When TiW2Al (Fm-3m) is calculated with DFT (PBEsol), the volumetric mass density is 12.05 g/cm^3, the energy above the convex hull of competing phases is 442 meV/atom and the DOS at the Fermi level is 1.61 per eV per atom.
When amorphous Al64B21Zr15 oxynitride with 14% N is calculated with r²SCAN+rVV10 (remark: a learned potential made the glass), the gravimetric density is 3.415 g/cm^3, the modulus of elasticity is 135.183 GPa, the mean coordination of the cations is 4.459, the mean bond length ⟨d⟩ is 1.828 angstrom and the formation energy is -2.846 eV/atom.